Formula	Space group	Case	Functional	Remark	Result	observed
CoFe2HfO6	R3	-	r²SCAN+U	-	atomic volume 10.8 Å³ per atom	-
CsYBe4N4	P4/nbm	(001) surface	r²SCAN+rVV10	-	E_surf 0.48 J m-2	-
CuAuSn	Pnma	-	a learned potential, at 300 K with vibrations, on a structure that the potential relaxed and DFT didn't	-	volume at 300 K from a machine-learned potential including vibrational effects 18.15 Å³ per atom	-
alpha-tin(II) oxide	-	substitutional F impurity at the O site (F_O), 1 of 16 replaced	SevenNet-l3i5 (machine-learned potential)	doubtful: it includes the strain energy of another functional's geometry	ΔE_sub -0.27 eV	-
U3B2N2	P-6m2	-	r²SCAN	-	ρ_calc 13.56 g/cm³; cohesive energy 6.51 eV atom⁻¹; DOS at the Fermi level 0.868 per eV per atom	-
HfPdGa	P-62m	-	r²SCAN	-	ρ_calc 11.50 g/cm³; energy above the convex hull of competing phases 8 meV per atom; cohesive energy 5.18 eV atom⁻¹; DOS at the Fermi level 0.25 per eV per atom	-
Ge in GaN	-	-	VASP (PBE+U)	-	defect level above the VBM 1.640 eV; radiative electron capture coefficient 0.164 10⁻¹³ cm³/s	-
alpha-lithium aluminium oxide	R-3m	-	GGA-PBEsol	-	calculated VBM–CBM gap 6.36 eV	-
Ba2ScO3I	P4/nmm	-	r²SCAN+rVV10	-	ρ_calc 5.52 g/cm³; energy above the convex hull of competing phases 0 meV per atom; cohesive energy 5.82 eV atom⁻¹	-
Ta2MoN3	P-6m2	-	DFT-LDA	-	density of states N(E) averaged over approximately E_F ± 0.2 eV 0.374 states/eV per atom	-
Nb2W	Cmme	-	PBEsol with the coupling to phonons	-	γ 13.08 mJ/(mol K²)	-
Ni3Sn-type UPt3	-	-	r²SCAN	-	ρ_calc 19.17 g/cm³; energy above the convex hull of competing phases -67 meV per atom; cohesive energy 6.51 eV atom⁻¹; DOS at the Fermi level 1.10 per eV per atom	density = 19.43 g/cm³ (DO19 type, X-ray density, X-ray diffraction)
LiSnP	R-3m	-	rev-vdW-DF2	-	ρ_calc 4.17 g/cm³; DOS at the Fermi level 0.062 per eV per atom	-
RuMo3N4	P-6m2	-	MACE-MPA-0 (machine-learned potential)	-	lowest optical-branch frequency at the BZ center (negative for an imaginary mode) 38.95 cm^-1	-
NdMg7	Fm-3m	-	GGA-PBE	-	ρ_calc 2.55 g/cm³; energy above the convex hull of competing phases 105 meV per atom; DOS at the Fermi level 0.62 per eV per atom	-
KZnPS4	I-4	-	r²SCAN+rVV10	-	ρ_calc 2.66 g/cm³; energy above the convex hull of competing phases 36 meV per atom; cohesive energy 3.45 eV atom⁻¹	-